Calculated properties

tetragonal Al₃Cu [P4/mmm]; PET-OMat-S (machine-learned potential); conventional cell volume: 59.48 Å³; number of formula units Z: 1
orthorhombic SnMg₂S₄ [Pnma]; r²SCAN; conventional cell volume (28 atoms): 612.4 Å³
tetragonal ScMgNO [P4/mmm]; HISS; conventional cell volume: 41.75 Å³; number of atoms in the cell: 4
SnSi4Ge4C [P1]; PBEsol; conventional cell volume (Z = 1): 197.8 Å³
rhombohedral B₂NSb [R3m]; MACE-MPA-0 (machine-learned potential) (remark: doubtful: it relaxed to a cell whose proportions differ from the given one's by over 8%); conventional cell volume (hexagonal axes, Z = 3): 134.5 Å³
cubic Ti₂Ni [Fm3̄m]; WC; conventional cell volume (Z = 4): 192.5 Å³; volume per atom: 16.04 Å³
hexagonal Ti₇Sc [P6̄m2]; PBEsol; conventional cell volume (8 atoms): 138.4 Å³
cubic Ni₆Tb₃Ge₂ [Im3̄m]; r²SCAN; conventional cell volume (44 atoms): 682.4 Å³; volume per atom: 15.51 Å³
monoclinic TiRbKF₄Cl₂ [Cm]; LDA; conventional cell volume: 327.3 Å³; number of atoms in the cell: 18
rhombohedral Sc₂PS [R3̄m]; PBEsol; conventional cell volume (hexagonal axes, Z = 3): 211.6 Å³; volume per atom: 17.63 Å³
rhombohedral HfZrS₄ [R3̄m]; PBEsol; conventional cell volume (hexagonal axes, 18 atoms): 329.2 Å³
monoclinic Al₂WTi₂ [C2/m]; EAM (force field) (remark: doubtful: it relaxed to a cell whose proportions differ from the given one's by over 8%); conventional cell volume: 176.8 Å³; number of atoms in the cell: 10; volume per atom: 17.68 Å³
orthorhombic SnGe [Imm2]; PBEsol; conventional cell volume: 572.2 Å³; number of formula units Z: 10
tetragonal SnHgK₂Se₄ [I4̄2m]; r2SCAN+SOC; conventional cell volume: 464.0 Å³; number of formula units Z: 2
CuTcBr6 [C2/m]; r2SCAN+rVV10; conventional cell volume (16 atoms): 430.1 Å³; volume per atom: 26.88 Å³
BaPo2 [I4/mcm]; r2SCAN+rVV10; conventional cell volume (Z = 4): 498.2 Å³
tetragonal Mg₂Rb₂PSb [P4mm]; PBEsol; conventional cell volume: 178.2 Å³; number of atoms in the cell: 6
Fr2ZrI6 [Fm-3m]; r2SCAN+rVV10; conventional cell volume (36 atoms): 1590 Å³
rhombohedral SnZnSSe [R3̄m]; PET-MAD-S 1.6 (machine-learned potential); conventional cell volume (hexagonal axes, 24 atoms): 511.7 Å³; volume per atom: 21.32 Å³
Ba2MgSnSe5 [Cmc21]; r2SCAN+rVV10; conventional cell volume: 1053 Å³; number of atoms in the cell: 36
monoclinic Sc₆Sb₅Se [C2/m]; r²SCAN; conventional cell volume: 590.2 Å³; number of formula units Z: 2
YCrSi [P4/nmm]; PBEsol (remark: not the ground state; doubtful); conventional cell volume (Z = 2): 105.0 Å³
orthorhombic AlInBaSi [Pmn2₁]; r²SCAN; conventional cell volume (Z = 16): 1745 Å³; volume per atom: 27.27 Å³
tetragonal GaPt₂SrGe [P4/nmm]; r²SCAN; conventional cell volume (Z = 2): 197.7 Å³